Calculated properties

According to an independent-particle absorption spectrum with spin-orbit coupling (r2SCAN, with HSE06's shift), WSi₂P₄ (space group P6₃/mmc, no. 194) (gap: HSE06, wavelength: 589, thickness: 500) has a calculated absorption onset offset E_onset − E_g including SOC of 0.00 eV, a SOC-included refractive index at a wavelength of 589 nm of 3.78 and a Δn (589 nm, with SOC) of 0.232.
According to an independent-particle absorption spectrum with spin-orbit coupling (PBE, with HSE06's shift), LiPbBr₃ (space group Pnma, no. 62) (gap: HSE06, wavelength: 589, thickness: 500) has a calculated absorption onset offset E_onset − E_g including SOC of 0.04 eV, a spread in the absorption edge across light polarizations with SOC of 0.13 eV, a linear absorption coefficient at a wavelength of 589 nm including spin-orbit effects of 0.00 per μm, a maximum theoretical photovoltaic efficiency of a 500 nm thick absorber layer including spin-orbit coupling of 1.2 %, a SOC-included refractive index at a wavelength of 589 nm of 2.43 and a Δn (589 nm, with SOC) of 0.082.